Crystal, Symmetry, Case, Method, Mean isomer shift δ with respect to EuF3 [mm/s]
Li6Eu5Sn9, Cmcm, 151Eu Mössbauer spectrum, DFT (r2SCAN), -10.4